Computed values

aragonite CaCO3 (space group Pnma) / DFT-r2SCAN / formation enthalpy -2.43 eV per atom; vs experimental value: formation enthalpy = -1207 kJ/mol (BaCO3 type, 298 K)
Sc3CoRuGa4 (space group P-6) / DFT-r2SCAN / formation enthalpy -0.62 eV per atom
RaHCl (space group P4/nmm) / DFT-r2SCAN / formation enthalpy -1.78 eV per atom
GeSb2Se4, sheet / DFT-r2SCAN (remark: doubtful: it includes the strain energy of another functional's geometry) / formation enthalpy -0.20 eV per atom
Co2Nb4O13 (space group C2/m) / r2SCAN+U / formation enthalpy -2.48 eV per atom
Rb2CuInI6 (space group I4) / r2SCAN+rVV10 / formation enthalpy -0.94 eV per atom
HfTa3B8 (space group P6/mmm) / DFT-PBEsol / formation enthalpy -0.81 eV per atom
RhIrO4 (space group P2/c) / DFT-r2SCAN / formation enthalpy -0.90 eV per atom
AlMoC2 (space group P-6m2) / DFT-r2SCAN / formation enthalpy 0.08 eV per atom
Ta3Ru2Al (space group P4/mmm) / DFT (LDA) / formation enthalpy -0.23 eV per atom
Hf3Ir3Ge2Sb (space group P-62m) / DFT-r2SCAN / formation enthalpy -0.77 eV per atom
calcite-type TiBO3 (space group R-3c) / DFT-r2SCAN / formation enthalpy -2.84 eV per atom
CaCuF4 (space group I4/mcm) / r2SCAN+rVV10 / formation enthalpy -3.09 eV per atom
Li2ZnB2 (space group R-3m) / DFT-r2SCAN / formation enthalpy -0.12 eV per atom
PtCd (space group P4/mmm) / DFT-PBEsol / formation enthalpy -0.31 eV per atom
Zn2SiO4 (space group Fd-3m) / RPBE / formation enthalpy -1.78 eV per atom; vs experimental value: Zn2SiO4 (willemite, R-3): formation enthalpy = -1636.5 kJ/mol (298 K)
WMoO6 (space group Pnma) / DFT-r2SCAN / formation enthalpy -2.10 eV per atom
VO2F (space group Cc) / DFT-PBEsol / formation enthalpy -2.47 eV per atom
EuVHO2 (space group P4/mmm) / DFT-r2SCAN / formation enthalpy -2.29 eV per atom
Ba3TiGe2O9 (space group C2/c) / r2SCAN+rVV10 / formation enthalpy -2.81 eV per atom
Lu4CuFe3O12 (space group P-1) / r2SCAN+U / formation enthalpy -2.71 eV per atom
ordered Zr0.25Ti0.75H (space group Pmmm) / DFT-r2SCAN / formation enthalpy -0.41 eV per atom
CsH3 (space group P4/mmm) / DFT-HSE06 / formation enthalpy 0.04 eV per atom
RaWO4 (space group I41/amd) / DFT-r2SCAN / formation enthalpy -2.78 eV per atom